Within PBEsol, TiCrCN (Pm) is found to have a unit-cell volume of 35.99 Å³ and a number of atoms in the cell of 4.
AgNaSe (P4/nmm) was studied in PBE, where its unit-cell volume (Z = 2) equals 134.0 Å³.
Al<sub>2</sub>NdLaO<sub>2</sub>Se<sub>4</sub> (Cm) was studied in PBEsol, where its unit-cell volume (20 atoms) equals 366.0 Å³ and its volume per atom equals 18.30 Å³.
CdNaRbS<sub>2</sub> (I-4m2) was studied in PBEsol, where its unit-cell volume (10 atoms) equals 258.9 Å³.
RhCoV<sub>3</sub>Nb<sub>3</sub> (R3) was studied in HISS, where its unit-cell volume (hexagonal axes) equals 349.3 Å³ and its number of atoms in the cell equals 24.
Within PBEsol, Ga<sub>4</sub>Pd<sub>3</sub>CuY<sub>3</sub> (Imm2) is found to have a unit-cell volume (22 atoms) of 403.2 Å³ and a volume per atom of 18.33 Å³.
Within PBEsol, SnIn<sub>3</sub>Cu<sub>12</sub> (P4/mmm) is found to have a unit-cell volume of 218.3 Å³ and a number of atoms in the cell of 16.
ordered Ga<sub>0.5</sub>Al<sub>0.5</sub>Sb (Cm) was studied in vdW-DF-cx, where its unit-cell volume equals 713.3 Å³ and its number of atoms in the cell equals 24.
Within r2SCAN, Rh<sub>8</sub>LaCa<sub>3</sub> (R3m) is found to have a unit-cell volume (hexagonal axes, 36 atoms) of 645.5 Å³ and a volume per atom of 17.93 Å³.
B5N4Sb (Imm2) was studied in PBEsol, where its unit-cell volume equals 157.8 Å³ and its number of atoms in the cell equals 20.
Within rSCAN, SrMgBiH (P4/nmm) is found to have a unit-cell volume (Z = 2) of 193.9 Å³.
Ti<sub>3</sub>SrBa<sub>2</sub>O<sub>9</sub> (P3m1) was studied in PBE, where its unit-cell volume equals 196.8 Å³ and its number of formula units Z equals 1.
BaAl2F8 (I-42m) was studied in r2SCAN, where its unit-cell volume equals 306.5 Å³ and its number of atoms in the cell equals 22.
Within r²SCAN+D3(BJ), TlOI (Pmmn) is found to have a unit-cell volume of 156.1 Å³ and a number of formula units Z of 2.
SnTiSr<sub>2</sub>O<sub>6</sub> (P4/mmm) was studied in PBEsol, where its unit-cell volume equals 126.2 Å³ and its number of formula units Z equals 1.
Cd<sub>2</sub>SeS (Cm) was studied in PET-OMAD-S (machine-learned potential), where its unit-cell volume equals 211.1 Å³ and its number of formula units Z equals 2.
Al<sub>2</sub>Ni<sub>6</sub>Y<sub>3</sub> (Im-3m) was studied in r2SCAN, where its unit-cell volume equals 700.5 Å³ and its number of atoms in the cell equals 44.
Hf2GeN (P63/mmc) was studied in PET-MAD-S 1.6 (machine-learned potential), where its unit-cell volume (Z = 2) equals 123.0 Å³.
ordered Ge<sub>0.5</sub>Si<sub>0.5</sub> (Iba2) was studied in PET-OMAD-S (machine-learned potential), where its unit-cell volume (16 atoms) equals 308.1 Å³.
Within r²SCAN+rVV10, Al<sub>6</sub>Rh<sub>2</sub>PtCo<sub>2</sub>Ru (Pmm2) is found to have a unit-cell volume of 152.0 Å³ and a number of atoms in the cell of 12.
Within BLYP, Ir<sub>2</sub>SrAs<sub>2</sub> (I4/mmm) is found to have a unit-cell volume of 218.8 Å³, a number of atoms in the cell of 10 and a volume per atom of 21.88 Å³.
Within PBEsol, ordered Hf<sub>0.5</sub>Ti<sub>0.5</sub>MoSi<sub>4</sub> (Pm) is found to have a unit-cell volume of 173.6 Å³ and a number of atoms in the cell of 12.
Within PBE, Ga<sub>2</sub>InAsP<sub>2</sub> (P4mm) is found to have a unit-cell volume of 120.5 Å³, a number of formula units Z of 1 and a volume per atom of 20.08 Å³.
TlTi<sub>6</sub>B<sub>11</sub> (R-3m) was studied in r2SCAN, where its unit-cell volume (hexagonal axes) equals 1035 Å³ and its number of formula units Z equals 6.